Calculated properties

ThAsN (P21/m, no. 11) / r2SCAN / total magnetic moment per atom: 0.00 Bohr magnetons per atom
NaLa2FeO6 (R-3, no. 148) / HSE06 / total magnetic moment per atom: 0.30 Bohr magnetons per atom
SrFeB (P4/nmm, no. 129) / r2SCAN+rVV10 / total magnetic moment per atom: 0.00 Bohr magnetons per atom
MnAlGe (Pnma, no. 62) / r2SCAN / total magnetic moment per atom: 0.00 Bohr magnetons per atom [measured: MnAlGe (Cu2Sb type, P4/nmm): saturation moment per atom = 0.567 μB (spontaneous moment)]
RbSrCuF6 (Imma, no. 74) / r2SCAN / total magnetic moment per atom: 0.00 Bohr magnetons per atom
CrCu4 (I4/m, no. 87) / PBEsol+SOC / total magnetic moment per atom: 0.66 Bohr magnetons per atom
V2CoGa (Immm) / r2SCAN / total magnetic moment per atom: 0.00 Bohr magnetons per atom
Bi2IrVTe6 (R-3m) / r2SCAN+rVV10 / total magnetic moment per atom: 0.29 Bohr magnetons per atom
KCo2F6 (C2/m) / r2SCAN+U / total magnetic moment per atom: 0.00 Bohr magnetons per atom
Y3NiSi3 (C2/m, no. 12) / r2SCAN / total magnetic moment per atom: 0.03 Bohr magnetons per atom
cubic SrVO3 (Pm-3m, no. 221) / AM05+U / total magnetic moment per atom: 0.20 Bohr magnetons per atom
6H-BaCrO3 / r2SCAN+U / total magnetic moment per atom: 0.00 Bohr magnetons per atom
NaLi3Ca3B21AsF (P4/mmm, no. 123) / r2SCAN+rVV10 / total magnetic moment per atom: 0.00 Bohr magnetons per atom
Sr8Se5S2 (I4/mmm, no. 139) / r2SCANh / total magnetic moment per atom: 0.00 Bohr magnetons per atom
(NH4)2CrF5·6H2O (P-3c1, no. 165) / r2SCAN+U+rVV10 / total magnetic moment per atom: 0.09 Bohr magnetons per atom
CuSn4S8 (F-43m, no. 216) / r2SCAN / total magnetic moment per atom: 0.00 Bohr magnetons per atom
Ba2NiCu2 (R-3m, no. 166) / r2SCAN+rVV10 / total magnetic moment per atom: 0.00 Bohr magnetons per atom
Ce2(CN2)NBr (Cmmm) / r2SCAN / total magnetic moment per atom: 0.29 Bohr magnetons per atom
TbLu3Fe4Si8 (Pm, no. 6) / r2SCAN (remark: 4f moments left out) / total magnetic moment per atom: 0.00 Bohr magnetons per atom
FePdAu (I4mm, no. 107) / r2SCAN / total magnetic moment per atom: 1.17 Bohr magnetons per atom
Ca3NiCu2 (Pnma, no. 62) / r2SCAN / total magnetic moment per atom: 0.00 Bohr magnetons per atom
YTiN2 (P4/n, no. 85) / r2SCAN / total magnetic moment per atom: 0.00 Bohr magnetons per atom
La8PtGe5 (I-4, no. 82) / r2SCAN / total magnetic moment per atom: 0.00 Bohr magnetons per atom
Ni5Te3 (Pmmn) / r2SCAN / total magnetic moment per atom: 0.00 Bohr magnetons per atom